| compound | symmetry | case | method | remark | result |
|---|---|---|---|---|---|
| NaSr2GaP3 | C2/m | - | r2SCAN meta-GGA | - | mean atoms-in-molecules (AIM) charge on Na 0.82 e; mean atoms-in-molecules (AIM) charge on Sr 1.44 e; mean atoms-in-molecules (AIM) charge on Ga 0.74 e; mean atoms-in-molecules (AIM) charge on P -1.48 e |
| glassy Hf0.58Al0.42Ox | - | - | r2SCAN+rVV10 | a learned potential made the glass | Cahill-Pohl minimum thermal conductivity at 300 K 1.1 W/m-K; high-T Cahill-Watson-Pohl minimum thermal conductivity 1.2 W/m-K; longitudinal sound speed cL 5.42 km s⁻¹; vT 2.80 km s⁻¹ |
| LaNi2AsN | Cmcm | - | r2SCAN meta-GGA | - | ΔEf -0.83 eV/atom |
| CsAuI2 | C2/m | - | r2SCAN+rVV10 | - | mean atoms-in-molecules (AIM) charge on Cs 0.82 e; mean atoms-in-molecules (AIM) charge on Au -0.03 e; mean atoms-in-molecules (AIM) charge on I -0.39 e |
| ZnSiSe3 | R-3 | - | SCAN+rVV10 | - | computed VBM–CBM gap 1.22 eV |
| Ca3Pd7Cu2 | R-3m | - | r2SCAN meta-GGA | - | ωp 3.45 eV; vF,rms 4.81 ×10⁵ m/s; product of electrical resistivity ρ and carrier mean free path λ 21.0 ×10⁻¹⁶ Ω m²; minimum plasma frequency 2.78 eV; maximum plasma energy ħω_p 3.74 eV; ρλ along the most favorable axis 18.0 ×10⁻¹⁶ Ω m² |
| LaC8(10-11) surface | P6/mmm | 9.5 Å film | MGGAC | - | work function 1.72 eV |
| Y3ScC2Se2 | P3m1 | - | r2SCAN meta-GGA | - | shortest Sc–C distance 2.45 angstrom; shortest Y–C distance 2.51 angstrom; shortest Sc–Se distance 2.80 angstrom; shortest Y–Se distance 2.93 angstrom |
| HfSe | I4_1md | on the lattice of HfS | DFT (PBEsol) | - | lowest zone-center optical phonon frequency (negative if imaginary) 129.2 cm⁻¹ |
| BaPt2SnBi | P21/m | - | r2SCAN+rVV10 | - | Re εr at 633 nm wavelength -5.3; imaginary permittivity ε″ at 633 nm 13 |
| Y3Ru2Ge | P4/mmm | - | r2SCAN meta-GGA | metallic, and in good metals electrons carry most of the heat | K/G 2.30; speed of sound (longitudinal) 4.74 km s⁻¹; S-wave velocity VS 2.49 km s⁻¹; Debye-averaged speed of sound 2.78 km s⁻¹; θ_Debye 303 K; minimum lattice thermal conductivity κ_min 0.72 W/m-K |
| Tl3La(BO3)4 | R32 | - | r2SCAN meta-GGA | - | shortest B–O distance 1.37 angstrom; shortest Tl–O distance 2.21 angstrom; shortest La–O distance 2.47 angstrom |
| TiAu3Zn2 | P4/mmm | Mg incorporated on the Zn sublattice (MgZn), 1 in 8 | PBEsol+DMFT | - | largest paramagnetic-state d-shell local moment at long times 0.599 μB; maximum instantaneous local moment of a d shell 1.749 μB |
| CdZnTe2 | P-4m2 | N incorporated on the Te sublattice (NTe) | HSE06 hybrid DFT | - | trap level Et − Ev (0/-) 0.06 eV; trap depth Ec − Et (0/-) 1.76 eV |
| ZrMoSi | Pnma | neutral Zr vacancy, Zr-rich | r2SCAN meta-GGA | ends as Mo on Zr's site, 3.4 Å from a vacancy of Mo | change in total magnetic moment 0.0 μB |
| B3N2P | C222 | at 3 GPa | r2SCAN meta-GGA | - | atomic volume 7.7 Å³/atom |
| Ba6P2NBr3 | C2/m | - | r2SCAN+rVV10 shifted to the HSE06 gap | - | computed absorption onset relative to the band gap 0.11 eV; photon energy at which the direct absorption coefficient reaches 10 μm⁻¹ 2.65 eV; α_direct at λ = 589 nm 2.8 per μm; maximum theoretical PV efficiency for a 0.5-micrometer-thick absorber (direct absorption only) 21.2 % |
| Ga2SiTe | I-42d | - | r2SCAN and r2SCAN+rVV10 | - | ωLO,max 416 cm⁻¹ |
| Be3ZnTe3S | Ima2 | - | PET-OMAD-S+D3(BJ) (machine-learned potential) | - | arithmetic mean of the Voigt and Reuss shear moduli 37.26 GPa; Young's modulus E in the Hill approximation 94.25 GPa; maximum zone-centre vibrational frequency of the computational cell 545.3 cm⁻¹; energy per atom referenced to the R3m atomic arrangement 4.260 meV/atom; polycrystalline Poisson's ratio ν (Hill average) 0.265; polycrystalline longitudinal elastic wave velocity vl 4.775 km s⁻¹ |
| glassy Hf0.78Mg0.22Ox | - | - | r2SCAN with HSE06's shift | a learned potential made the glass | computed optical band gap (Tauc) 5.583 eV; RI at 633 nm 2.037 |
| SrErNpO6 | P-31c | - | r2SCAN meta-GGA | 4f levels left out | E above hull 96 meV/atom; density 6.77 g/cm^3 |
| Ca3Zn4Ge4 | Immm | - | r2SCAN meta-GGA | - | C44 52.3 GPa; C55 35.4 GPa; C66 29.7 GPa |
| K3Pu2ZrSe6 | C2/m | - | r2SCAN+rVV10 | - | net magnetic moment μ 0.92 μB/atom |
| strontium monogermanide/germanium (100) interface | - | - | r2SCAN with HSE06 band edges | - | Ec − EF at the interface 0.496 eV; EF − Ev at the interface 0.156 eV |